Mn3NbO8 (space group Cc)
functional: r2SCAN+U
incompressibility K: 128 GPa